According to r²SCAN+rVV10, amorphous Ge–Si–Te (18 at.% Ge, 12 at.% Si and 70 at.% Te) (remark: a learned potential made the glass) has a harmonic heat capacity (100 K) of 0.176 J/(g K), a harmonic heat capacity (150 K) of 0.201 J/(g K), a harmonic heat capacity (200 K) of 0.214 J/(g K), a harmonic heat capacity (250 K) of 0.221 J/(g K), a harmonic heat capacity (300 K) of 0.225 J/(g K) and a harmonic heat capacity (400 K) of 0.229 J/(g K).

At the r²SCAN+rVV10 level, amorphous Ba0.45Zn0.32Si0.23Ox (remark: a learned potential made the glass) shows a harmonic heat capacity (100 K) of 0.212 J/(g K), a harmonic heat capacity (150 K) of 0.282 J/(g K), a harmonic heat capacity (200 K) of 0.332 J/(g K), a harmonic heat capacity (250 K) of 0.369 J/(g K), a harmonic heat capacity (300 K) of 0.397 J/(g K) and a harmonic heat capacity (400 K) of 0.434 J/(g K).

According to r²SCAN, amorphous W–Hf–B (52 at.% W, 8 at.% Hf and 40 at.% B) (remark: a learned potential made the glass) has a harmonic heat capacity (500 K) of 0.199 J/(g K) and a harmonic heat capacity (600 K) of 0.205 J/(g K).

According to r²SCAN+rVV10, amorphous Si0.224C0.645N0.132:H (24 at.% H, density 1.893 g/cm³) (remark: a learned potential made the glass) has a harmonic heat capacity (100 K) of 0.229 J/(g K), a harmonic heat capacity (150 K) of 0.402 J/(g K), a harmonic heat capacity (200 K) of 0.570 J/(g K), a harmonic heat capacity (250 K) of 0.727 J/(g K), a harmonic heat capacity (300 K) of 0.869 J/(g K) and a harmonic heat capacity (400 K) of 1.11 J/(g K).

According to r²SCAN, amorphous Fe–Hf–B (72 at.% Fe, 12 at.% Hf and 16 at.% B) (remark: a learned potential made the glass) has a harmonic heat capacity (500 K) of 0.375 J/(g K) and a harmonic heat capacity (600 K) of 0.380 J/(g K).

According to r²SCAN+rVV10, amorphous B68Y32 oxide (remark: a learned potential made the glass) has a harmonic heat capacity (100 K) of 0.246 J/(g K), a harmonic heat capacity (150 K) of 0.367 J/(g K), a harmonic heat capacity (200 K) of 0.466 J/(g K), a harmonic heat capacity (250 K) of 0.548 J/(g K), a harmonic heat capacity (300 K) of 0.617 J/(g K) and a harmonic heat capacity (400 K) of 0.725 J/(g K).

According to r²SCAN+rVV10, amorphous La56Al44 oxide (remark: a learned potential made the glass) has a harmonic heat capacity (500 K) of 0.490 J/(g K) and a harmonic heat capacity (600 K) of 0.506 J/(g K).

According to r²SCAN, amorphous Ni–Zr (81 at.% Ni and 19 at.% Zr) (remark: a learned potential made the glass) has a harmonic heat capacity (500 K) of 0.375 J/(g K) and a harmonic heat capacity (600 K) of 0.378 J/(g K).